trigonal Ti₂HfCN₂ (space group P3̄m1, No. 164) | MACE-MPA-0 (machine-learned potential) | unit cell volume: 63.11 Å³ | number of atoms in the cell: 6 | volume per atom: 10.52 Å³
cubic SiTi (space group Fm3̄m, No. 225) | CHGNet 0.3.0 (machine-learned potential) | volume of the unit cell: 128.7 Å³ | number of atoms in the cell: 8
hexagonal KTaO₂ (space group P6₃/mmc, No. 194) | LDA | volume of the conventional unit cell: 95.71 Å³ | number of atoms in the cell: 8
orthorhombic InSe (space group Pnnm, No. 58) | PBEsol+D3 | volume of the conventional unit cell: 201.9 Å³ | number of formula units Z: 4
monoclinic CrSn(PO₄)₂ (space group P2₁/m, No. 11) | r²SCAN+U | unit cell volume (24 atoms): 296.4 Å³ | volume per atom: 12.35 Å³
Mg2ZrPt (space group Cmcm) | r2SCAN | conventional cell volume: 317.8 Å³ | number of formula units Z: 4
orthorhombic ordered Hf₀.₅Zr₀.₅WO₄ (space group C222, No. 21) | PBE | unit cell volume: 311.7 Å³ | number of atoms in the cell: 24 | volume per atom: 12.99 Å³
monoclinic Sr₃AuIn (space group C2/m, No. 12) | r2SCAN | unit cell volume (20 atoms): 736.0 Å³ | volume per atom: 36.80 Å³
Bi2Te3 (space group C2/m) | r²SCAN+rVV10 | cell volume V: 708.2 Å³ | number of formula units Z: 4 | volume per atom: 35.41 Å³
Ta₂GaC MAX phase | PBE | unit-cell volume: 115.0 Å³ | number of atoms in the cell: 8 | volume per atom: 14.38 Å³
monoclinic Cd₂SSe (space group Cm, No. 8) | PET-OMAD-S (machine-learned potential) | cell volume: 422.4 Å³ | number of formula units Z: 4 | volume per atom: 26.40 Å³
monoclinic Ca₆Se₃O₂ (space group C2/m, No. 12) | PET-MAD-S 1.6 (machine-learned potential) | volume of the unit cell (22 atoms): 497.8 Å³
tetragonal ordered Ba₀.₅Sr₀.₅MoO₄ (space group I4̄m2, No. 119) | r²SCAN-L | volume of the unit cell (24 atoms): 430.7 Å³
SnGeO4 (space group I-4) | PBEsol | cell volume V: 224.2 Å³ | number of formula units Z: 2
tetragonal AgBe₂BSe₄ (space group I4̄2m, No. 121) | HSEsol | unit cell volume: 283.0 Å³ | number of atoms in the cell: 16
Au (space group Fm-3m) | r2SCAN | volume of the conventional unit cell: 70.25 Å³ | number of atoms in the cell: 4 | volume per atom: 17.56 Å³
Ta3MnO8 (space group Cm) | PBEsol (remark: not the ground state) | volume of the unit cell: 320.1 Å³ | number of atoms in the cell: 24
hexagonal MgGa₅ (space group P6̄m2, No. 187) | PBEsol | conventional cell volume: 109.4 Å³ | number of atoms in the cell: 6
tetragonal AsTeF (space group P4/nmm, No. 129) | r²SCAN+rVV10 | conventional cell volume: 144.7 Å³ | number of formula units Z: 2 | volume per atom: 24.11 Å³
cubic MoPtAgAl (space group F4̄3m, No. 216) | PET-OMat-S (machine-learned potential) | unit-cell volume: 254.3 Å³ | number of formula units Z: 4
TiPdGe (space group P-62m) | r²SCAN-L | cell volume: 141.9 Å³ | number of atoms in the cell: 9
hexagonal LaMnNi₄Sn (space group P6₃/mmc, No. 194) | PBE | volume of the unit cell: 434.0 Å³ | number of atoms in the cell: 28 | volume per atom: 15.50 Å³
hexagonal CaCuSb (space group P6₃/mmc, No. 194) | PBE | volume of the conventional unit cell: 142.4 Å³ | number of atoms in the cell: 6
ZnHg2SeTe2 (space group P3m1) | Stillinger-Weber (force field) | volume of the conventional unit cell: 179.8 Å³ | number of atoms in the cell: 6